First-principles data

NiAgAl2 in R3m
functional: PET-OMat-S (machine-learned potential)
unit cell volume (hexagonal axes): 180.0 Å³
number of formula units Z: 3
volume per atom: 15.00 Å³

Ir2ZnAl in No. 123
functional: r2SCAN
volume of the conventional unit cell (4 atoms): 53.80 Å³
volume per atom: 13.45 Å³

W2FeOsGe2 in No. 115
functional: HSEsol
conventional cell volume: 92.58 Å³
number of atoms in the cell: 6

Zr3Mo in Imma
functional: HSEsol
volume of the unit cell (16 atoms): 325.7 Å³

La4AsS7 in P-4m2
functional: HSE06
volume of the conventional unit cell (12 atoms): 272.2 Å³
volume per atom: 22.68 Å³

Ga7N2P3As2 in No. 160
functional: PET-OMAD-S (machine-learned potential)
conventional cell volume (hexagonal axes, Z = 3): 763.0 Å³

CsW3S7 in No. 5
functional: r²SCAN+rVV10
cell volume: 1048 Å³
number of atoms in the cell: 44

ZnF3 in No. 140
functional: PBEsol
volume of the unit cell: 214.6 Å³
number of atoms in the cell: 16

CaBe2F6 in No. 5
functional: HSE06
unit-cell volume: 237.6 Å³
number of atoms in the cell: 18

zinc-blende gallium(III) nitride
functional: r²SCAN+rVV10
unit-cell volume: 90.40 Å³
number of formula units Z: 4
volume per atom: 11.30 Å³

LaGeSe3 in R-3
functional: HSE06+D3
unit cell volume (hexagonal axes): 842.4 Å³
number of atoms in the cell: 30
volume per atom: 28.08 Å³

thio-LISICON Li4GeS4
functional: optB88-vdW
unit-cell volume: 670.7 Å³
number of formula units Z: 4
volume per atom: 18.63 Å³

Ag2RuTaO6 in No. 148
functional: HSE06
cell volume V (hexagonal axes): 348.6 Å³
number of atoms in the cell: 30

Mg2Zn4S4TeSe in No. 8
functional: MACE-MPA-0 (machine-learned potential)
unit-cell volume (Z = 2): 559.4 Å³
volume per atom: 23.31 Å³

BaCaPt in No. 129
functional: SOGGA
unit cell volume: 177.7 Å³
number of formula units Z: 2

KMo2TcTe3 in No. 11
functional: r²SCAN+rVV10
cell volume (Z = 2): 363.0 Å³
volume per atom: 25.93 Å³